Computed values

HSE06 predicts that P at the Al position in wurtzite AlN has an ε(0/2+) − Ev of 4.03 eV, an Ec − ε(0/2+) of 1.57 eV, an ε(2−/0) − Ev of 4.75 eV, an Ec − ε(2−/0) of 0.85 eV, an ε(4−/2−) − Ev of 5.57 eV and an Ec − ε(4−/2−) of 0.03 eV.

r2SCAN predicts that a neutral Sc vacancy in MgScNi (P4/mmm) (24-atom cell) has an avg. 1NN radial relaxation around the defect (+ outward, − inward) of 0.004 Å and a largest atomic shift in the host crystal of 0.373 Å.

Boltzmann equation in r2SCAN predicts that KZn4ScO6 (R-3m) (temperature: 300) has a lattice thermal conductivity (κxx + κyy + κzz)/3 at 300 K (r2SCAN, BTE) of 14.54 W/m·K, a minimum over directions of the r2SCAN lattice thermal conductivity (LTC) at 300 K of 7.94 W/m·K, a r2SCAN anisotropy ratio (max/min) of the lattice thermal conductivity κL at 300 K of 2.2, an average frequency-normalised phonon broadening at 300 K at the r2SCAN level of 1.5 % and a fractional contribution of intermode tunnelling to κph at T = 300 K from the phonon Boltzmann equation in r2SCAN of 1.89 %.

PBEsol predicts that Ca2Ga2O5 (Ima2) (+2% biaxial strain in the (001) plane) has an atomic volume of 12 Å^3/atom.

r2SCAN predicts that KGaOS (Pmc21) has a conduction-band effective mass of 0.33 m_0.

r2SCAN+rVV10 predicts that Ba2MgSe3 (Pnma) has a conduction-band density-of-states effective mass of 0.48 m_0, a Nc at 300 K of 8.3e+18 cm^-3, an energy separation between the two lowest conduction bands of 0.19 eV, a hole effective mass mh* of 1.2 m_0, a m*_DOS,h of 1.4 m_0 and a valence-band effective DOS at 300 K of 4.2e+19 cm^-3.

BEEF-vdW gives CrF3 (R-3c) a μ_spin(Cr) of 2.40 μ_B. As measured, CrF3 (R-3c) has an ordered moment of 3 μB (rhombohedral VF3 type, for Cr, neutron diffraction).

r2SCAN+rVV10 gives C10H8O2 (P21) a K0 of 13 GPa.